DFT results

Q: What does revPBE+D3 give for molybdenum diiodide in Cmce, orthorhombic?
A: The local spin moment on Mo is 0.00 μ_B.